[r2SCAN] Mo2NbLa2TlO12 [#125]: volume of the unit cell = 537.8 Å³, number of atoms in the cell = 36